tetragonal SrTiO₃, Mg_{Sr}, substitution level 1/8 by vdW-DF3-opt1 -> ΔE_sub 2.92 eV
fergusonite GdTaO₄ (C2/c, monoclinic), S_{O} (4-fold site), substitution level 1/16 by SevenNet-l3i5 (machine-learned potential) -> ΔE_sub 4.08 eV